Calculations on Ba3MnSn2O9 in P-3m1 with r2SCAN+U yield a root-mean-square displacement of Ba along one axis at 0 K of 0.033 Å, a root-mean-square displacement of Mn along one axis at 0 K of 0.035 Å, a root-mean-square displacement of Sn along one axis at 0 K of 0.028 Å and a root-mean-square displacement of O along one axis at 0 K of 0.058 Å.